Computed values

Q: What does DFT (r2SCAN) give for DyCo3B2 (space group P6/mmm)?
A: The energy above hull is 20 meV/atom, the states at Fermi level is 0.32 per eV per atom, the unenhanced Sommerfeld coefficient is 4.56 mJ/(mol K²), the density is 9.34 g/cm³ and the net moment without 4f moments is 0.00 μB per formula unit.

Task: estimate the PET-OMat, harmonic, at constant volume, on a structure that the potential relaxed and DFT didn't result for SrCu2F6 (space group Pnma).
Answer: harmonic heat capacity at 298 K by a learned potential 198.9 J/(mol K)

Q: What does DFT (r2SCAN) give for Nb5B6 (space group Cmmm)?
A: The energy above hull is 0.0 meV/atom, the cohesive energy is 7.14 eV/atom, the states at Fermi level is 0.27 per eV per atom, the unenhanced Sommerfeld coefficient is 6.9 mJ/(mol K²) and the density is 7.40 g/cm³.

Task: estimate the DFT (r2SCAN) result for Na3Ce2ThS6 (space group C2/m).
Answer: energy above hull 32 meV/atom, cohesive energy 4.92 eV/atom, states at Fermi level 0.60 per eV per atom, unenhanced Sommerfeld coefficient 17.0 mJ/(mol K²), density 4.35 g/cm³ and formation energy with spin-orbit coupling -2.018 eV/atom

Task: estimate the r2SCAN+rVV10 result for CaSn2Te3 (space group Immm).
Answer: isochoric heat capacity (50 K) 88.8 J/(mol K), isochoric heat capacity (100 K) 127.8 J/(mol K), isochoric heat capacity (200 K) 143.4 J/(mol K), isochoric heat capacity (298 K) 147.0 J/(mol K), isochoric heat capacity (600 K) 148.8 J/(mol K) and isochoric heat capacity (1000 K) 149.4 J/(mol K)

Q: What does DFT (r2SCAN) give for Cu6MnTaSe8 (space group F-43m)?
A: The isochoric heat capacity (50 K) is 136 J/(mol K), the isochoric heat capacity (100 K) is 267 J/(mol K), the isochoric heat capacity (200 K) is 355 J/(mol K), the isochoric heat capacity (298 K) is 378 J/(mol K), the isochoric heat capacity (600 K) is 394 J/(mol K) and the isochoric heat capacity (1000 K) is 397 J/(mol K).

Task: estimate the DFT (PBEsol) result for MgNiP (space group P4/nmm).
Answer: entropy at 298.15 K 78.75 J/(mol K)

Task: estimate the DFT (r2SCAN) result for Ni2CuZn4 (space group I4/mmm).
Answer: energy above hull 55 meV/atom, cohesive energy 2.87 eV/atom, states at Fermi level 0.35 per eV per atom, unenhanced Sommerfeld coefficient 5.74 mJ/(mol K²) and density 8.00 g/cm³